Calculated properties

compound & space group & method & remark & result \\
\hline
B$_{5}$P$_{2}$AsBi$_{2}$ & No. 1 & HSE03 & - & unit cell volume (10 atoms) 149.2 Å³ \\
Fe$_{3}$Pt$_{5}$ intermetallic & No. 65 & DFT (r2SCAN) & - & volume of the conventional unit cell 229.1 Å³; number of formula units Z 2 \\
IrCu intermetallic & No. 129 & DFT (r2SCAN) & - & conventional cell volume (12 atoms) 154.4 Å³; volume per atom 12.87 Å³ \\
Ti$_{4}$InSbN$_{2}$ & No. 187 & DFT (r2SCAN) & - & volume of the unit cell (Z = 1) 116.1 Å³; volume per atom 14.51 Å³ \\
GeSiN$_{2}$O & No. 8 & PET-OMat-S (machine-learned potential) & - & unit cell volume 131.5 Å³; number of formula units Z 2 \\
Ni2GeSi & Pmn21 & MS0 & - & volume of the unit cell 98.78 Å³; number of atoms in the cell 8; volume per atom 12.35 Å³ \\
LaYO4 & Cm & MACE-MPA-0 (machine-learned potential) & - & unit cell volume (12 atoms) 173.1 Å³ \\
Cs$_{3}$Ag(PO$_{4}$)$_{2}$ & No. 12 & DFT (r2SCAN) & - & cell volume V (28 atoms) 554.1 Å³ \\
LaI$_{2}$Cl & No. 87 & DFT (r2SCAN) & - & volume of the unit cell 1248 Å³; number of formula units Z 8 \\
cesium mercury chloride (Cs$_{2}$HgCl) & No. 63 & DFT (r2SCAN) & - & volume of the conventional unit cell 759.6 Å³; number of atoms in the cell 16; volume per atom 47.47 Å³ \\
Mg$_{3}$La$_{4}$Y intermetallic & No. 123 & DFT (PBEsol) & - & unit cell volume (8 atoms) 246.4 Å³ \\
ZnSb2 & Pna21 & PET-MAD-S 1.6 (machine-learned potential) & - & volume of the unit cell 373.9 Å³; number of formula units Z 4 \\
WMoPt$_{2}$Al$_{4}$ intermetallic & No. 47 & HSEsol & - & conventional cell volume 116.6 Å³; number of formula units Z 1; volume per atom 14.57 Å³ \\
rhodium telluride (Rh$_{3}$Te$_{2}$) & No. 63 & DFT (r2SCAN) & - & volume of the unit cell (Z = 4) 360.6 Å³ \\
Ba$_{2}$Mg$_{2}$AlGa$_{5}$ intermetallic & No. 21 & DFT (PBEsol) & doubtful: it relaxed to a cell whose proportions differ from the given one's by over 8% & conventional cell volume 461.9 Å³; number of formula units Z 2 \\
rubidium promethium samarium sulfide (Rb$_{3}$Pm$_{2}$SmS$_{6}$) & No. 12 & r²SCAN+rVV10 & - & unit cell volume 682.8 Å³; number of atoms in the cell 24 \\
BaCu$_{2}$SiS$_{4}$ & No. 121 & DFT (r2SCAN) & - & unit cell volume (Z = 2) 332.5 Å³; volume per atom 20.78 Å³ \\
orthorhombic NaBF$_{4}$ & - & DFT (PBEsol) & - & volume of the conventional unit cell 291.9 Å³; number of formula units Z 4 \\
LuCdPO & R-3m & DFT (PBEsol) & - & cell volume V (hexagonal axes, 24 atoms) 413.2 Å³ \\
magnesium cadmium zinc oxide (Mg$_{2}$CdZnO$_{4}$) & No. 8 & hybrid DFT (HSE06) & - & volume of the conventional unit cell (16 atoms) 206.6 Å³ \\
PdSnS4 & P-1 & r²SCAN+D3(BJ) & - & unit-cell volume 123.0 Å³; number of formula units Z 1 \\
BaPd$_{2}$Sn intermetallic & No. 12 & hybrid DFT (HSE06) & - & unit cell volume (Z = 2) 208.1 Å³; volume per atom 26.01 Å³ \\
cesium palladium selenide (Cs$_{2}$Pd$_{3}$Se$_{4}$) & No. 69 & HSEsol & - & volume of the unit cell (Z = 4) 1026 Å³; volume per atom 28.50 Å³ \\
thorium osmium phosphide (ThOs$_{2}$P$_{2}$) & No. 15 & DFT (r2SCAN) & - & cell volume (20 atoms) 372.0 Å³; volume per atom 18.60 Å³ \\